Calculated properties

DFT-r2SCAN run on ordered TiTa0.5Nb0.5Si4 in Pm, monoclinic finished: cell volume V = 174.4 Å³, number of atoms in the cell = 12
DFT (LDA) run on RbZnI3 (rubidium zinc iodide) in Cmc2_1, orthorhombic (remark: doubtful: it relaxed to a cell whose proportions differ from the given one's by over 8%) finished: cell volume V (Z = 4) = 776.8 Å³
DFT-r2SCAN run on Hf5Zr3S4 (hafnium zirconium sulfide) in Cm, monoclinic finished: cell volume V = 472.4 Å³, number of formula units Z = 2
DFT (LDA) run on Ag4CaSb2 (silver calcium antimonide) in R-3m, rhombohedral finished: cell volume V (hexagonal axes, Z = 3) = 437.2 Å³
PET-OMat-S (machine-learned potential) run on Pt2Ge in Pnma finished: cell volume V (Z = 4) = 192.3 Å³
r2SCAN+U run on LaMn3Cr4O12 (lanthanum manganese chromium oxide) in P1, triclinic finished: cell volume V (20 atoms) = 205.2 Å³
DFT (LDA) run on CaZn4Se4Te in Imm2, orthorhombic finished: cell volume V = 506.3 Å³, number of formula units Z = 2
DFT-r2SCAN run on HfCu4Cd in F-43m finished: cell volume V (Z = 4) = 338.3 Å³, volume per atom = 14.10 Å³